Simulation summary

crystal	symmetry	method	modulus of elasticity in shear [GPa]	Young's modulus [GPa]	negative ratio of transverse to axial strain	ρ [g/cm3]	bulk modulus (K) [GPa]	elastic anisotropy (universal index)
Y2RhAl3	P63/mmc	DFT-r2SCAN	65.3	161	0.24	5.21	102	0.05